DFT results

RuCu6Pd2 (space group Immm)
functional: PET-OMat-S (machine-learned potential)
conventional cell volume (18 atoms): 232.2 Å³
volume per atom: 12.90 Å³